DFT results

DFT-r2SCAN gives Li2OsP2 in P4/mbm (remark: the magnetic order is undecided) a magnetic moment per formula unit of 0.22 μB. DFT-r2SCAN predicts that lithium indium sulfide (LiInS2) in P3m1 has a magnetic moment per formula unit of 0.00 μB. DFT-r2SCAN predicts that MgPtTm in P-62m (remark: 4f moments left out) has a magnetic moment per formula unit of 0.00 μB. r2SCAN+rVV10 predicts that Ba2ZnSi2O7 in C2/c has a magnetic moment per formula unit of 0.00 μB. DFT-PBEsol predicts that NbO8Ta2Ti in Imm2 (remark: another spin order may be lower) has a magnetic moment per formula unit of 0.77 μB. PBEsol+SOC gives AgOPr in P4/nmm (remark: another spin order may be lower) a magnetic moment per formula unit of 1.96 μB. r2SCAN+U predicts that Ni2O8Te3 in C2/c has a magnetic moment per formula unit of 0.00 μB. DFT-r2SCAN predicts that HfIrZr in Fmmm has a magnetic moment per formula unit of 0.00 μB.